[r2SCAN+rVV10] KLiMgBr₄ (space group P2₁/m, No. 11): conventional cell volume (14 atoms) = 412.0 Å³
[BLYP] K₂EuSiSe₅ (space group P2₁/c, No. 14): conventional cell volume = 1160 Å³, number of atoms in the cell = 36, volume per atom = 32.22 Å³
[r2SCAN+rVV10] TiNi₂ (space group Fd3̄m, No. 227): conventional cell volume (24 atoms) = 291.0 Å³
[r²SCAN] RbGaGeBr₆ (space group P312, No. 149): conventional cell volume = 321.1 Å³, number of atoms in the cell = 9
[PET-OMat-S+D3(BJ) (machine-learned potential)] SeO₂ (space group Fdd2, No. 43) (remark: doubtful: it relaxed to a cell whose proportions differ from the given one's by over 8%): conventional cell volume (24 atoms) = 338.0 Å³, volume per atom = 14.08 Å³
[PET-OMat-S (machine-learned potential)] tetragonal SiS2 (space group I-42d): conventional cell volume = 279.2 Å³, number of formula units Z = 4, volume per atom = 23.27 Å³
[r²SCAN] Zr₂FeH₃ (space group P6₃/mmc, No. 194): conventional cell volume = 137.9 Å³, number of formula units Z = 2, volume per atom = 11.49 Å³
[HSE06+D3] CI₂Se₄ (space group Pna2₁, No. 33): conventional cell volume = 894.3 Å³, number of formula units Z = 4, volume per atom = 31.94 Å³
[r2SCAN+rVV10] β-MgMoO4 (space group C2/m): conventional cell volume = 635.0 Å³, number of formula units Z = 8, volume per atom = 13.23 Å³
[r²SCAN] Li₂MgSiS₄ (space group Pmn2₁, No. 31): conventional cell volume (16 atoms) = 322.4 Å³, volume per atom = 20.15 Å³
[GGA-PBEsol] SnHfSe₄ (space group P4̄2c, No. 112): conventional cell volume = 360.4 Å³, number of formula units Z = 2, volume per atom = 30.03 Å³
[MACE-MPA-0 (machine-learned potential)] Li₂TaAsO₆ (space group R3̄, No. 148): conventional cell volume (hexagonal axes, 30 atoms) = 299.9 Å³, volume per atom = 9.998 Å³
[r²SCAN] Er₂Ti₂O₇ (space group Fd3̄m, No. 227): conventional cell volume (88 atoms) = 1008 Å³
[GGA-PBEsol] W₂P₃ (space group P6̄m2, No. 187): conventional cell volume (5 atoms) = 76.87 Å³, volume per atom = 15.37 Å³
[WC] pyrite-type SnN₂: conventional cell volume = 131.5 Å³, number of formula units Z = 4, volume per atom = 10.96 Å³
[PET-OMat-S (machine-learned potential)] VRuTe₃ (space group R3̄, No. 148): conventional cell volume (hexagonal axes, Z = 6) = 703.4 Å³
[r2SCAN+rVV10] ordered BiI₀.₅Br₀.₅ (space group C2/m, No. 12): conventional cell volume (16 atoms) = 609.6 Å³
[r²SCAN] W₂ReTc (space group Fm3̄m, No. 225): conventional cell volume = 243.7 Å³, number of atoms in the cell = 16, volume per atom = 15.23 Å³
[r²SCAN] CuGaSeTe (space group I2₁2₁2₁, No. 24): conventional cell volume (Z = 4) = 392.6 Å³, volume per atom = 24.53 Å³
[PET-MAD-S 1.6 (machine-learned potential)] CuScNF (space group P3m1, No. 156): conventional cell volume (Z = 1) = 57.93 Å³, volume per atom = 14.48 Å³
[r2SCAN+U] BaNdCo2O5 (space group P4/mmm): conventional cell volume = 118.2 Å³, number of formula units Z = 1
[SevenNet-l3i5 (machine-learned potential)] Sc₄C₃ (space group I4̄3d, No. 220): conventional cell volume (28 atoms) = 377.5 Å³
[r²SCAN] Y5Sc (space group Cm): conventional cell volume (12 atoms) = 386.9 Å³, volume per atom = 32.24 Å³
[HSE] KRbNa₂ZrTe₄ (space group P2, No. 3): conventional cell volume (9 atoms) = 397.7 Å³, volume per atom = 44.19 Å³